Computed values

compound  space group  functional  result
C54 TiSi2  Fddd  r2SCANh  unit cell volume (24 atoms) 332.4 Å³; volume per atom 13.85 Å³
orthorhombic Cd$_4$PbSe$_5$  Imm2  PET-MAD-S 1.6 (machine-learned potential)  volume of the conventional unit cell (Z = 2) 615.4 Å³